Simulation summary

- GaSe<sub>2</sub> [P-1, #2]: r²SCAN+rVV10 effective hole mass for density of states calculations 4.2 m_e, VB effective density of states at 300 K 2.2e+20 cm^-3, energy separation ΔE to the next valence band 1.00 eV
- H<sub>4</sub>NO<sub>8</sub>V<sub>3</sub> [P2<sub>1</sub>/m, #11]: r²SCAN+rVV10 effective hole mass for density of states calculations 8.8 m_e, VB effective density of states at 300 K 6.6e+20 cm^-3, energy separation ΔE to the next valence band 0.00 eV
- Na<sub>2</sub>SrP<sub>2</sub>S<sub>6</sub>·8H<sub>2</sub>O [C2/c, #15]: r²SCAN+rVV10 effective hole mass for density of states calculations 9.0 m_e, VB effective density of states at 300 K 6.8e+20 cm^-3, energy separation ΔE to the next valence band 0.00 eV
- Cl<sub>3</sub>PTl [P-1, #2]: r²SCAN+rVV10 effective hole mass for density of states calculations 1.5 m_e, VB effective density of states at 300 K 4.5e+19 cm^-3, energy separation ΔE to the next valence band 0.36 eV
- Li2Nb4O11 [C2/m]: r²SCAN+rVV10 effective hole mass for density of states calculations 8.3 m_e, VB effective density of states at 300 K 6e+20 cm^-3, energy separation ΔE to the next valence band 0.02 eV